DFT results

| Compound | Symmetry | System | Theory | Remark | Result |
|---|---|---|---|---|---|
| langasite-type Zn<sub>3</sub>La<sub>3</sub>Ge<sub>2</sub>SbO<sub>14</sub> | - | - | r2SCAN | - | electronic contribution to the dielectric constant from r2SCAN 3.74 |
| Y8CoRhPd6Sb8 | F-43m | - | r2SCAN+rVV10 | - | shear modulus of elasticity 48 GPa; modulus of elasticity 123 GPa |
| RhCoTa | P6<sub>3</sub>/mmc | - | r2SCAN | - | reflectivity (450 nm) 54 %; reflectivity (550 nm) 58 %; reflectivity (633 nm) 58 %; reflectivity (650 nm) 59 % |
| Ga<sub>2</sub>GeTe | I-42d | - | r2SCAN + spin-orbit coupling | The undoped crystal's own electrons and holes change the coefficient by 10 μV/K or more up to 10¹⁸ per cm³ at 900 K, and the second set's often at heavier doping and lower temperature too. Those values hang on the gap, and on giving electrons and holes the same relaxation time. r2SCAN usually makes a gap too narrow. HSE06 gives these bands a gap of 1.00 eV | a-axis Seebeck coefficient α<sub>a</sub> (undoped, T = 600 K) -403 μV/K; a-axis Seebeck coefficient α<sub>a</sub> (undoped, T = 900 K) -286 μV/K; intrinsic Seebeck coefficient along the c axis at 600 K -412 μV/K; intrinsic Seebeck coefficient along the c axis at 900 K -291 μV/K |
| SnHgBa | P6<sub>3</sub>/mmc | - | r2SCAN | metallic, and in good metals electrons carry most of the heat | bulk modulus divided by modulus of rigidity 1.47; longitudinal acoustic velocity 3.07 km/s; transverse sound velocity 1.83 km/s; mean acoustic wave velocity 2.03 km/s; T<sub>Debye</sub> 186 K; amorphous limit of the lattice thermal conductivity 0.36 W/m-K |
| ordered CoGa<sub>0.2</sub>Al<sub>0.8</sub> | P4/mmm | - | r2SCAN | without LO-TO splitting | highest Γ-point phonon frequency 430 cm^-1 |
| Mg<sub>3</sub>B<sub>4</sub>O | R-3m | spin-orbit: if heavy | r2SCAN with the coupling to phonons | - | Sommerfeld coefficient γ (r2SCAN, SOC-corrected where applicable) 6.26 mJ/(mol K²) |
| Zr<sub>9</sub>BiTe<sub>17</sub> | P3m1 | - | r2SCAN | - | shear modulus of elasticity 15 GPa; modulus of elasticity 36 GPa |
| CuGaSnSe4 | I-4 | electrons | HSE06 + spin-orbit coupling | - | highest power factor normalised by the relaxation time at room temperature with a Seebeck coefficient of magnitude no less than 100 microvolts per K 1.6 ×10¹⁰ W/(m K² s); highest power factor normalised by the relaxation time at 600 K with a Seebeck coefficient of magnitude no less than 100 microvolts per K 14 ×10¹⁰ W/(m K² s) |
| LuSbI<sub>6</sub> | C2 | - | r2SCAN+rVV10 | - | average atomic basin volume of lutetium from Bader analysis 15.2 Å3; average atomic basin volume of antimony from Bader analysis 22.7 Å3; average atomic basin volume of iodine from Bader analysis 48.4 Å3 |
| Ba2PtO3 | Immm | - | r2SCAN + spin-orbit coupling | The undoped crystal's own electrons and holes change the coefficient by 10 μV/K or more up to 10¹⁸ per cm³ at 300 K, up to 10²⁰ at 600 K and up to 10²⁰ at 900 K, and the second set's often at heavier doping and lower temperature too. Those values, of which some even have their sign reversed, hang on the gap, and on giving electrons and holes the same relaxation time. r2SCAN usually makes a gap too narrow. HSE06 gives these bands a gap of 1.71 eV | intrinsic Seebeck coefficient at room temperature with DOS scattering -603 μV/K; intrinsic Seebeck coefficient at 600 K with DOS scattering -360 μV/K; intrinsic Seebeck coefficient at 900 K with DOS scattering -291 μV/K |
| skutterudite iridium triantimonide | - | - | r2SCAN + spin-orbit coupling | The undoped crystal's own electrons and holes change the coefficient by 10 μV/K or more up to 10¹⁸ per cm³ at 600 K and up to 10¹⁸ at 900 K, and the second set's often at heavier doping and lower temperature too. Those values hang on the gap, and on giving electrons and holes the same relaxation time. HSE06 gives these bands a gap of 0.70 eV | intrinsic S at room temperature 248 μV/K; intrinsic S at 600 K 149 μV/K; intrinsic S at 900 K 126 μV/K |
| sodium hexafluorohafnate(IV) | P-31m | - | MS-B86bl | - | conduction-band effective mass 0.59 mₑ |
| PaSr<sub>2</sub>P<sub>3</sub> | C2/m | - | r2SCAN+rVV10 | - | V<sub>zz</sub> at the Pa nucleus 5.65 ×10²¹ V/m²; asymmetry parameter of the electric field gradient at Pa 0.23 |
| double perovskite OsLa<sub>2</sub>LiO<sub>6</sub> | - | - | r2SCAN | - | elastic modulus c<sub>11</sub> 204 GPa; elastic modulus c<sub>12</sub> 77.7 GPa; elastic modulus c<sub>13</sub> 85.2 GPa; elastic modulus c<sub>22</sub> 122 GPa; elastic modulus c<sub>23</sub> 71.3 GPa; elastic modulus c<sub>33</sub> 200 GPa |
| Zn<sub>3</sub>Rh<sub>3</sub>Mn | R-3m | - | r2SCAN | - | Mn magnetic moment 3.94 μ_B; Rh magnetic moment 0.06 μ_B |
| BaSr3 | R-3m | - | r2SCAN | - | shear modulus of elasticity 6.9 GPa; modulus of elasticity 16.9 GPa; Poisson ratio 0.23; mass density 2.88 g/cm^3; bulk modulus (K) 10.6 GPa; universal anisotropy 3.0 |
| Sr<sub>2</sub>SiS<sub>4</sub> | P2<sub>1</sub>/m | electron carriers | r2SCAN + spin-orbit coupling | - | (PF/τ)_max (300 K) 4.7 ×10¹⁰ W/(m K² s); (PF/τ)_max (600 K) 15 ×10¹⁰ W/(m K² s); (PF/τ)_max (900 K) 28 ×10¹⁰ W/(m K² s) |
| Fr2AgBiI6 | Fm-3m | - | r2SCAN+rVV10 | - | n(Ag 4d) per atom summed over filled states 9.9; band center ε_4d − E<sub>VBM</sub> of occupied Ag states -3.39 eV; n(Bi 6s) per atom summed over filled states 2.0; band center ε_6s − E<sub>VBM</sub> of occupied Bi states -10.66 eV; n(Bi 6p) per atom summed over filled states 2.3; n(I 5p) per atom summed over filled states 5.5 |
| Al<sub>5</sub>PtY<sub>3</sub> | P-62m | - | r2SCAN | - | bulk modulus B 92 GPa |
| MgLaY | I4mm | +1.12% shear strain between [110] and [001] | PET-MAD-S 1.6 (machine-learned potential) | - | lowest zone-center optical phonon frequency (negative if imaginary) 46.10 cm^-1 |
| ordered ZrSe<sub>0.5</sub>S<sub>1.5</sub> | Pmn2<sub>1</sub> | - | r2SCAN+rVV10 | - | phonon free energy F<sub>ph</sub>(50 K) 37 meV per atom; phonon free energy F<sub>ph</sub>(100 K) 34 meV per atom; phonon free energy F<sub>ph</sub>(200 K) 17 meV per atom; phonon free energy F<sub>ph</sub>(298 K) -9 meV per atom; phonon free energy F<sub>ph</sub>(600 K) -132 meV per atom; phonon free energy F<sub>ph</sub>(1000 K) -354 meV per atom |
| C<sub>12</sub>H<sub>14</sub>Cl<sub>4</sub>N<sub>4</sub>O<sub>2</sub>Pt | P-1 | - | r2SCAN+rVV10 | - | bulk modulus B 19 GPa |
| Cd3S2Se | Immm | at 1 GPa | HSE06 | - | lowest zone-center optical phonon frequency (negative if imaginary) 60.10 cm^-1 |
| TaCu<sub>2</sub>AgSe<sub>4</sub> | P-42m | free holes | r2SCAN + spin-orbit coupling | - | S (300 K, doping 1e+18 cm⁻³) 527 μV/K; S (300 K, doping 1e+19 cm⁻³) 333 μV/K; S (300 K, doping 1e+20 cm⁻³) 159 μV/K; S (300 K, doping 1e+21 cm⁻³) 58 μV/K |
| Ti2MoAl2 | C2/m | - | r2SCAN | - | interband ε<sub>2</sub> at 0.5 eV 60; interband ε<sub>2</sub> at 0.75 eV 63; interband ε<sub>2</sub> at 1 eV 53; interband ε<sub>2</sub> at 1.25 eV 39; interband ε<sub>2</sub> at 1.5 eV 32; interband ε<sub>2</sub> at 2 eV 26 |
| Ru<sub>2</sub>ZrBa<sub>3</sub>O<sub>9</sub> | P6<sub>3</sub>/mmc | - | r2SCAN | - | formation energy per atom -2.6 eV/atom |
| Mg<sub>3</sub>LaSb<sub>3</sub> | R-3 | - | r2SCAN + spin-orbit coupling | The undoped crystal's own electrons and holes change the coefficient by 10 μV/K or more up to 10¹⁸ per cm³ at 900 K, and the second set's often at heavier doping and lower temperature too. Those values hang on the gap, and on giving electrons and holes the same relaxation time. r2SCAN usually makes a gap too narrow. HSE06 gives these bands a gap of 0.97 eV | intrinsic S at 600 K 93 μV/K; intrinsic S at 900 K 56 μV/K |
| Ca4Pt3Ag | R-3m | - | MACE-MPA-0 (machine-learned potential) | - | elastic stiffness constant C<sub>44</sub> 21.82 GPa; Poisson's ratio (Voigt–Reuss–Hill average) 0.326; polycrystalline longitudinal sound velocity 3.440 km/s; polycrystalline shear wave velocity 1.750 km/s; θ<sub>D</sub> from the mean sound velocity 208.2 K |
| wolframite-type scandium orthotantalate | - | W<sub>Ta</sub> center | DD-RSH-CAM | - | (+1/0) defect level above the top of the valence band 4.44 eV; (+1/0) defect level below the bottom of the conduction band 2.64 eV; (−2/−3) defect level above the top of the valence band 6.16 eV; (−2/−3) defect level below the bottom of the conduction band 0.92 eV |
| arsenic dioxide | P-1 | 300 K | r2SCAN+rVV10 | - | lattice thermal conductivity along the a axis 7.1 W/m-K; lattice thermal conductivity κ<sub>l</sub> in the b direction 3.1 W/m-K; c-axis lattice thermal conductivity 9.0 W/m-K |
| BiLiS<sub>2</sub> | R-3m | - | r2SCAN | - | V<sub>zz</sub> at the Li nucleus 0.021 ×10²¹ V/m²; asymmetry parameter of the electric field gradient at Li 0.00; magnitude of e²qQ/h at the Li site 0.020 MHz; highest nuclear quadrupole resonance frequency of lithium 0.010 MHz; V<sub>zz</sub> at the Bi nucleus 4.44 ×10²¹ V/m²; asymmetry parameter of the electric field gradient at Bi 0.00 |